tetragonal La2Ni4AgGe3 in No. 115
functional: DFT (r2SCAN)
V_zz(La): -4.18 ×10²¹ V/m²
La-site field-gradient asymmetry parameter: 0.52
abs(C_Q) for La: 20.8 MHz
La NQR frequency ν_NQR (highest line): 4.34 MHz
V_zz(Ag): 7.93 ×10²¹ V/m²
Ag-site field-gradient asymmetry parameter: 0.00